First-principles data

When Ag2ZnSiS4 (Pc) (-3% uniaxial strain along [001]) is calculated with r2SCAN+D3(BJ), the average volume per atom is 20.3 Å^3/atom.